{"formula": "orthorhombic B2NP", "sg": "Pmm2, orthorhombic", "xc": "GFN1-xTB (tight binding)", "remark": "doubtful", "mean electron effective mass [m_e]": 0.57}
{"formula": "trigonal CaAlSiH", "sg": "P3m1, trigonal", "xc": "revPBE+D3(BJ)", "remark": "doubtful: the gap is so narrow that the bands may be inverted", "mean electron effective mass [m_e]": 0.26}
{"formula": "MgZnO2", "sg": "P-4m2", "case": "-0.8% biaxial strain in the (100) plane", "xc": "GGA-PBEsol", "mean electron effective mass [m_e]": 0.26}
{"formula": "InAlSeTe", "sg": "Pm", "xc": "PBE+D3(BJ)", "mean electron effective mass [m_e]": 0.13}